DFT results

* Ta3VOs4Ir4Zn4 (space group P-43m): r2SCAN total spin moment 0.00 μB/formula unit